1. NiCo2Fe9 (space group No. 123): EAM (force field) cell volume 138.9 Å³, number of formula units Z 1
2. Ni2DyP2 (space group No. 139): r2SCAN cell volume (10 atoms) 138.3 Å³
3. Mg2BaGe2 (space group No. 139): r2SCAN unit cell volume 246.5 Å³, number of atoms in the cell 10
4. Ca2MnF6 (space group P-3m1): r2SCAN+U unit cell volume 115.0 Å³, number of formula units Z 1, volume per atom 12.78 Å³